DFT results

DFT-r2SCAN predicts that Ag2Al2Cu3 (space group C2/m, no. 12) has a free-carrier plasma frequency of 7.20 eV, an rms Fermi velocity ⟨v_F²⟩^(1/2) of 10.5 ×10⁵ m/s, a ρ·λ of 10.4 ×10⁻¹⁶ Ω m², a smallest principal plasma frequency of 7.04 eV, a largest principal plasma frequency of 7.31 eV and a ρλ product along the best axis of 10.1 ×10⁻¹⁶ Ω m².

r2SCAN+rVV10 with HSE06 band edges predicts that Pm-3m BaNbO3(100) on Fm-3m MgO(100) (remark: this method failed a lab check: a barrier's change between two metals on one substrate) has a Schottky barrier Φ_n of 2.69 eV and a Schottky barrier Φ_p of 4.00 eV.

r2SCAN+U predicts that Cu2KO4Y (space group P4/mmm, no. 123) has an E_hull of 12 meV per atom and a mass per unit volume of 5.08 g/cm3.

r2SCAN+U predicts that FeO6ScSr3 (space group R-3c, no. 167) has a B/G of 1.72, a longitudinal wave speed c_L of 6.41 km/s, a v_t of 3.67 km/s, a Debye sound velocity v_D of 4.08 km/s, a Debye characteristic temperature of 507 K and a minimum lattice contribution to the thermal conductivity of 1.3 W/mK.